{"compound": "AlN2Nb", "space_group": "P-3m1", "method": "MACE-MPA-0 (machine-learned potential)", "unit cell volume [Å³]": 77.52, "number of atoms in the cell": 8}
{"compound": "MgO5Te2", "space_group": "Pbcn", "method": "r2SCAN+rVV10", "unit cell volume [Å³]": 458.6, "number of formula units Z": 4}
{"compound": "C15 Pt2Sr", "method": "SevenNet-0 (machine-learned potential)", "unit cell volume [Å³]": 492.2, "number of atoms in the cell": 24, "volume per atom [Å³]": 20.51}
{"compound": "tellurium (Te)", "space_group": "C2/m", "method": "DFT (r2SCAN)", "unit cell volume (6 atoms) [Å³]": 196.1}
{"compound": "BaF8LaRb2", "space_group": "I-4m2", "method": "DFT (r2SCAN)", "unit cell volume (24 atoms) [Å³]": 477.8}
{"compound": "Mg2O5Te", "space_group": "Cmcm", "method": "PET-OMat-S (machine-learned potential)", "unit cell volume (Z = 4) [Å³]": 404.7, "volume per atom [Å³]": 12.65}
{"compound": "Al4AuCu", "space_group": "Cccm", "method": "DFT (PBEsol)", "unit cell volume [Å³]": 379.8, "number of formula units Z": 4, "volume per atom [Å³]": 15.83}
{"compound": "AgI2Tl", "space_group": "I4/mcm", "method": "DFT (r2SCAN)", "unit cell volume (16 atoms) [Å³]": 550.6, "volume per atom [Å³]": 34.41}
{"compound": "CCo2GaY", "space_group": "Cmcm", "method": "DFT (r2SCAN)", "unit cell volume (20 atoms) [Å³]": 273.2, "volume per atom [Å³]": 13.66}
{"compound": "potassium tetrahydridozincate (K2ZnH4)", "space_group": "I4/mmm", "method": "SevenNet-0 (machine-learned potential)", "unit cell volume (Z = 2) [Å³]": 203.9}
{"compound": "S3Se2Zn5", "space_group": "R3m", "method": "Stillinger-Weber (force field)", "unit cell volume (hexagonal axes) [Å³]": 630.7, "number of formula units Z": 3}
{"compound": "C2TaZr", "space_group": "R-3m", "method": "MACE-MPA-0 (machine-learned potential)", "unit cell volume (hexagonal axes) [Å³]": 144.2, "number of formula units Z": 3, "volume per atom [Å³]": 12.01}
{"compound": "AgNi7", "space_group": "P4/mmm", "method": "EAM (force field)", "unit cell volume [Å³]": 94.50, "number of atoms in the cell": 8}
{"compound": "C4Ge2Pb3Sn3", "space_group": "P3m1", "method": "rev-vdW-DF2", "unit cell volume [Å³]": 260.8, "number of formula units Z": 1}
{"compound": "AlB2Ga2N5", "space_group": "R3m", "method": "PET-OMat-S (machine-learned potential)", "unit cell volume (hexagonal axes) [Å³]": 276.0, "number of atoms in the cell": 30}
{"compound": "GeO8Si2Zr", "space_group": "P3", "method": "MACE-MPA-0 (machine-learned potential)", "unit cell volume [Å³]": 228.4, "number of atoms in the cell": 12}
{"compound": "C2MnN2Pt", "space_group": "I-4m2", "method": "DFT (r2SCAN)", "unit cell volume [Å³]": 161.6, "number of formula units Z": 2}
{"compound": "Ba3CaH4Mg4P4", "space_group": "I4mm", "method": "hybrid DFT (HSE06)", "unit cell volume [Å³]": 669.2, "number of formula units Z": 2}
{"compound": "MgPdRhZn", "space_group": "F-43m", "method": "MACE-MPA-0 (machine-learned potential)", "unit cell volume [Å³]": 236.3, "number of formula units Z": 4, "volume per atom [Å³]": 14.77}
{"compound": "C9Sc2TiZr6", "space_group": "P-31m", "method": "DFT (r2SCAN)", "unit cell volume (Z = 1) [Å³]": 228.2}
{"compound": "Ag5Au2Pd3", "space_group": "P-1", "method": "DFT (r2SCAN)", "unit cell volume (Z = 2) [Å³]": 330.4}
{"compound": "GdRh", "space_group": "Pm-3m", "method": "BLYP", "unit cell volume (2 atoms) [Å³]": 43.62, "volume per atom [Å³]": 21.81}
{"compound": "KAgCu2Br4", "space_group": "I222", "method": "optB88-vdW", "unit cell volume [Å³]": 449.5, "number of formula units Z": 2}
{"compound": "Cs2CuCl4", "space_group": "Pnma", "method": "LAK", "unit cell volume [Å³]": 912.2, "number of formula units Z": 4}